First-principles data

r²SCAN+rVV10 run on InLuBaSe4 in Pnma, #62 finished: unit cell volume (28 atoms) = 759.1 Å³
GGA-PBEsol run on InGaO3 in P63/mmc finished: unit cell volume = 117.6 Å³, number of atoms in the cell = 10
r²SCAN+SOC run on AlSc2BiN4 in Pmmm, #47 finished: unit cell volume (8 atoms) = 96.36 Å³
r²SCAN+D3(BJ)-ATM run on PtTi8 in I4/mmm, #139 finished: unit cell volume = 294.6 Å³, number of atoms in the cell = 18
r²SCAN run on orthorhombic copper germanide finished: unit cell volume = 99.09 Å³, number of formula units Z = 2
GGA-PBEsol run on AlGa2Sc2As5 in I-4m2, #119 finished: unit cell volume (Z = 2) = 494.5 Å³
vdW-DF2 run on ordered SnS1.5Se0.5 in Pm, #6 finished: unit cell volume = 160.4 Å³, number of atoms in the cell = 6
PET-OMAD-S (machine-learned potential) run on AuCaAs in P-62m, #189 finished: unit cell volume (Z = 3) = 183.9 Å³